* potassium neodymium palladium oxide (KNdPdO3) [C2/m], hole transport: HSE06 hybrid DFT thermoelectric power (TEP) at 300 K with doping of 1e+18 per cubic centimetre 726 μV K⁻¹, thermoelectric power (TEP) at 300 K with doping of 1e+19 per cubic centimetre 527 μV K⁻¹, thermoelectric power (TEP) at 300 K with doping of 1e+20 per cubic centimetre 329 μV K⁻¹, thermoelectric power (TEP) at 300 K with doping of 1e+21 per cubic centimetre 133 μV K⁻¹
* hexaindium heptasulfide [P2_1/m], point defect Br_S, site 2e at 0.56 0.25 0.59: r²SCAN with HSE06 band edges charge-state transition level (+/0) referenced to the VBM 0.80 eV, charge-state transition level (+/0) under the CBM 0.01 eV
* strontium osmium oxide (Sr2OsO5) [Pnma]: r2SCAN meta-GGA electron effective mass m* 2.70 m_e
* PdAuAl intermetallic [P-62m]: r2SCAN meta-GGA principal EFG component Vzz at the Pd site 3.00 ×10²¹ V/m², EFG asymmetry (Pd) 0.76, Pd NQCC (absolute value) 47.9 MHz, highest Pd NQR frequency 13.2 MHz
* CuAlSeS [Cc]: r2SCAN meta-GGA (remark: signs depend on the cell's orientation) d31 -0.6 pC/N, d32 0.7 pC/N, d33 0.0 pC/N, d35 0.0 pC/N
* TeBr4 [C2/c]: r²SCAN+rVV10 electron effective mass mn* (density of states) 2.3 m_e, effective density of states at the conduction band edge at 300 K 8.6e+19 cm⁻³, splitting between the lowest and second-lowest conduction bands 0.12 eV, mh* 3.6 m_e, valence-band density-of-states effective mass 5.3 m_e, effective density of states for holes at T = 300 K 3e+20 cm⁻³
* Ca2Cu4AuGe3 [P-4m2]: r2SCAN meta-GGA product of resistivity and electron mean free path along the least favourable axis 23.4 ×10⁻¹⁶ Ω m²
* Hf3Al2 intermetallic [P4_2/mnm]: r2SCAN meta-GGA G 75.6 GPa, E 188 GPa, negative ratio of transverse to axial strain 0.24, crystal density 10 g/cm³, hydrostatic bulk modulus 122 GPa, elastic anisotropy (universal index) 0.40 [experiment: density 9.941 g/cm³ (X-ray)]
* strontium scandium indium telluride (Sr2ScInTe4) [P2/m]: r2SCAN meta-GGA compression modulus 36 GPa
* lithium aluminum sulfide (Li5AlS4) [P2_1/m], neutral point defect Al_i, 40-atom cell, from the pure elements: DFT (PBEsol) defect formation enthalpy ΔHf 4.31 eV
* hilgardite-1A (Ca2B5O9Cl·H2O) [P1]: r2SCAN meta-GGA electron mass 5° off the a-axis 0.52 m_e, electron effective mass at 15° from the normal to the ab plane 0.64 m_e, me* at 11° from the (010) plane normal 0.67 m_e
* YMnAl4 [Pmma]: r2SCAN meta-GGA principal EFG component Vzz at the Y site 4.86 ×10²¹ V/m², EFG asymmetry (Y) 0.60, principal EFG component Vzz at the Mn site -0.82 ×10²¹ V/m², EFG asymmetry (Mn) 0.84, Mn NQCC (absolute value) 6.56 MHz, highest Mn NQR frequency 1.78 MHz
* NaBC [P6_3/mmc]: r2SCAN meta-GGA G 119 GPa, E 280 GPa
* PuHCl [R-3m]: r²SCAN+rVV10 energy above hull (E_hull) 40 meV per atom, atomization energy per atom 3.89 eV per atom, crystal density 7.79 g/cm³, formation energy per atom including spin-orbit coupling -1.408 eV per atom
* TlPb2O2I [P2_1/m]: HSE06 hybrid DFT calculated minimum direct energy gap 3.17 eV
* Y5SiSe5(100) [C2/m], 12.1 Å film: DFT-LDA (remark: doubtful: it includes the strain energy of another functional's geometry) surface energy per unit area 1.37 J m⁻²
* silver beryllium tin selenide (Ag2BeSnSe4) [I-4]: r²SCAN+rVV10 average partial charge on silver by Bader partitioning 0.33 e, average partial charge on beryllium by Bader partitioning 1.63 e, average partial charge on tin by Bader partitioning 1.28 e, average partial charge on selenium by Bader partitioning -0.89 e
* Sn5Te6 [C2/m]: HSE06 hybrid DFT cell volume per atom 32.6 Å³ per atom
* LaNi4Sn2 [I4/mcm]: r2SCAN meta-GGA Ni NQCC (absolute value) 7.46 MHz, highest Ni NQR frequency 3.73 MHz, principal EFG component Vzz at the Sn site 8.42 ×10²¹ V/m², EFG asymmetry (Sn) 0.20
* Mo2Ir3Co3 [Pm]: r2SCAN meta-GGA magnetic moment per atom 0.43 μB per atom
* La2Ti2O5S2 [I4/mmm], (001) surface: r2SCAN meta-GGA surface energy per unit area 0.30 J m⁻²
* rubidium lithium aluminum oxide (Rb2Li3AlO4) [Ibam]: r²SCAN shifted to the HSE06 gap refractive index along the a axis at 589 nm 1.65, b-axis refractive index at 589 nm 1.65, refractive index for 589 nm light polarised parallel to the c-axis 1.67
* MoTe3O9 [P31c]: r2SCAN meta-GGA electronic dielectric permittivity εel (r2SCAN meta-GGA) 5.16
* lanthanum vanadium oxide (La3VO6) [Cmc2_1]: r²SCAN+U nearest-neighbour V–O distance 1.90 Å, nearest-neighbour La–O distance 2.34 Å